| Formula | Space group | System | Method | Result | expt. |
|---|---|---|---|---|---|
| HoCu3I6 | #31 | - | r2SCAN meta-GGA | electronic permittivity 4.72; lowest optical vibration at Γ 16 cm⁻¹; highest vibration at Γ, with the longitudinal shift 193 cm⁻¹; mean frequency of the polar vibrations 88 cm⁻¹ | - |
| NaLiBa2H6 | #166 | - | r2SCAN meta-GGA | density 3.69 g/cm³; energy above competing phases 31 meV/atom; cohesive energy 2.61 eV/atom | - |
| zinc-blende CdSe | #216 | ε_biax = +1% in the (001) plane, all other strains zero | DFT (PBE) | hole mass (harmonic mean over directions) 0.154 m_e; energy relative to the unstrained cell 1.867 meV/atom; mean in-plane stress, positive in tension 0.992 GPa | unstrained CdSe (P63mc): hole mass = 0.6 m_e (density-of-states) |
| Sc3ZrP4 | #12 | - | r2SCAN meta-GGA | density 3.90 g/cm³; cohesive energy 5.59 eV/atom; states at Fermi level 0.212 per eV per atom | - |